DFT results

| compound | symmetry | method | spacing between the uppermost valence band and the next one of like spin [eV] |
|---|---|---|---|
| TiI2Cl | Amm2 | r²SCAN+U+rVV10 | 0.00 |